Simulation summary

Formula & Symmetry & Functional & Result & experiment \\
\hline
K2MnF6 & Fm-3m & r2SCAN + SOC & magnetic anisotropy constant -0.013 MJ/m³; magnetic anisotropy energy -0.011 meV per magnetic atom & - \\
monoclinic Sr2MnTeO6 & P2_1/c & r2SCAN + SOC & magnetic anisotropy constant 0.0005 MJ/m³; magnetic anisotropy energy 0.0004 meV per magnetic atom & - \\
tetragonal MnNiIrGa & I-4m2 & r2SCAN + SOC & magnetic anisotropy constant 7.76 MJ/m³; magnetic anisotropy energy 2.5 meV per magnetic atom & - \\
cubic Sr2FeOsO6 & Fm-3m & r2SCAN + SOC & magnetic anisotropy constant 8.52 MJ/m³; magnetic anisotropy energy 3.3 meV per magnetic atom & - \\
monoclinic Ni2Rh2IrPt2 & C2/m & r2SCAN + SOC & magnetic anisotropy constant 6.60 MJ/m³; magnetic anisotropy energy 0.78 meV per magnetic atom; magnetic anisotropy field 33 T; magnetic hardness parameter 5.68; bound on the energy product 51 kJ/m³; spin magnetisation 0.51 T & - \\
Fe3C & P6322 & r2SCAN + SOC & magnetic anisotropy constant 1.26 MJ/m³; magnetic anisotropy energy 0.11 meV per magnetic atom; magnetic anisotropy field 1.6 T; magnetic hardness parameter 0.63; bound on the energy product 793 kJ/m³; spin magnetisation 2.00 T & Fe3C (Pnma): saturation magnetisation = 1.5 T; Fe3C (cementite, Pnma): magnetic anisotropy constant = 0.334 MJ/m³ (single crystal, 5 K, magnetocrystalline anisotropy energy, easy axis c, hard axis a) \\
triclinic Fe4Ge & P-1 & r2SCAN + SOC & magnetic anisotropy constant 0.65 MJ/m³; magnetic anisotropy energy 0.062 meV per magnetic atom; magnetic anisotropy field 0.82 T; magnetic hardness parameter 0.46; bound on the energy product 766 kJ/m³; spin magnetisation 1.99 T & - \\
tetragonal FeRu2Al3 & P4/mmm & r2SCAN + SOC & magnetic anisotropy constant -1.09 MJ/m³; magnetic anisotropy energy -0.54 meV per magnetic atom & - \\